Computed values

formula	symmetry	case	theory	remark	result
D03 Fe3Ga	Fm-3m	neutral Fe vacancy, site 8c at 0.25 0.25 0.25, Fe-rich	r2SCAN	Another defect let the crystal relax to a form that is 8 meV per atom lower, so the crystal may be unstable, though in a metal so small a gain may come from the sampling of k-points	unrelaxed formation energy 0.93 eV; change of net moment -2.4 μB
tetragonal Co5GaAl2B2	P4/mbm	neutral Ga vacancy, μ_Ga at the Ga-rich limit	r2SCAN	-	unrelaxed formation energy 2.25 eV; change of net moment 0.0 μB
orthorhombic Ta3W	Immm	neutral W vacancy, μ_W at the W-rich limit	r2SCAN	-	unrelaxed formation energy 3.57 eV; change of net moment 0.0 μB
LaRu2Ge2	I4/mmm	neutral La vacancy, La-rich	r2SCAN	-	unrelaxed formation energy 4.95 eV; change of net moment 0.0 μB
trigonal La6MnGe2S14	P3	neutral S vacancy, S-rich growth, 1b site at fractional coordinates 1/3, 2/3, 0.21	r2SCAN	-	unrelaxed formation energy 2.78 eV; change of net moment 0.0 μB
orthorhombic CaAl2S4	Fddd	neutral Al vacancy, Wyck. 32h, x/a = 0.08, y/b = 0.3, z/c = 0.25, Al-rich chemical potentials	r2SCAN	-	unrelaxed formation energy 7.00 eV; change of net moment 1 μB
η-Zr4Pd2O	-	neutral O vacancy, μ_O at the O-rich limit	r2SCAN	-	unrelaxed formation energy 6.37 eV
triclinic La4Cu6MnS10	P-1	neutral S vacancy, Wyckoff position 2i (0.18, 0.69, 0.92), S-rich limit	r2SCAN	-	unrelaxed formation energy 3.72 eV; change of net moment 0.0 μB
tetragonal CuZn2AlSe4	I-42m	neutral Al vacancy, μ_Al at the Al-rich limit	r2SCAN	-	unrelaxed formation energy 4.65 eV
monoclinic KNO2	Cm	neutral K vacancy, μ_K at the K-rich limit	r2SCAN	-	unrelaxed formation energy 4.88 eV; change of net moment 1 μB
orthorhombic Sc4SbSe2	Cmcm	neutral Sc vacancy, 4a position, fractional coordinates 0, 0, 0, scandium-rich environment	r2SCAN	Another defect let the crystal relax to a form that is 6 meV per atom lower, so the crystal may be unstable, though in a metal so small a gain may come from the sampling of k-points	unrelaxed formation energy 0.94 eV; change of net moment 0.0 μB
trigonal MgZnPdF6	P-31c	neutral F vacancy, μ_F at the F-rich limit	r2SCAN	-	unrelaxed formation energy 4.90 eV; change of net moment 1 μB
orthorhombic NbPt3	Pmmn	neutral Nb vacancy, μ_Nb at the Nb-rich limit	r2SCAN	-	unrelaxed formation energy 4.06 eV; change of net moment 0.0 μB
trigonal ScHf3C2S2	P3m1	neutral C vacancy, Wyckoff position 1c at (2/3, 1/3, 0.9), C-rich limit	r2SCAN	-	unrelaxed formation energy 3.34 eV; change of net moment 0.0 μB
hexagonal Zr4C2BiP	P-6m2	neutral Zr vacancy, 2h site at (1/3, 2/3, 0.18), Zr-rich conditions	r2SCAN	-	unrelaxed formation energy 4.23 eV; change of net moment 0.0 μB
pyrochlore Y2Ir2O7	-	neutral Y vacancy, μ_Y at the Y-rich limit	r2SCAN	-	unrelaxed formation energy 11.45 eV; change of net moment -4.9 μB
hexagonal ordered InSe0.75S0.25	P63mc	neutral Se vacancy, Se-rich growth, 2b site at fractional coordinates 1/3, 2/3, 0.96	r²SCAN+rVV10	-	unrelaxed formation energy 2.98 eV; change of net moment 0.0 μB
orthorhombic Ti3RhN	Cmcm	neutral N vacancy, μ_N at the N-rich limit	r2SCAN	-	unrelaxed formation energy 4.73 eV; change of net moment 0.0 μB
hexagonal Sc3MnAl3Si2	P-62m	neutral Si vacancy, μ_Si at the Si-rich limit	r2SCAN	-	unrelaxed formation energy 2.39 eV; change of net moment 0.1 μB
Y2NiPt3Si4	P-4m2	neutral Y vacancy, Y-rich	r2SCAN	-	unrelaxed formation energy 4.57 eV; change of net moment 0.0 μB
Zr2CS MAX phase	-	neutral Zr vacancy, μ_Zr at the Zr-rich limit	r2SCAN	-	unrelaxed formation energy 4.95 eV; change of net moment 0.0 μB
A15 V3Au	-	neutral vanadium vacancy, μ_V at the V-rich limit	r2SCAN	-	unrelaxed formation energy 2.32 eV; change of net moment 2.4 μB
antiperovskite Cr3AsN	-	neutral N vacancy, μ_N at the N-rich limit	r2SCAN	-	unrelaxed formation energy 2.93 eV; change of net moment 1.8 μB
monoclinic InVO4	C2/m	neutral V vacancy, site 4i at 0.27 0 0.91, V-rich	r2SCAN	-	unrelaxed formation energy 16.84 eV; change of net moment 1 μB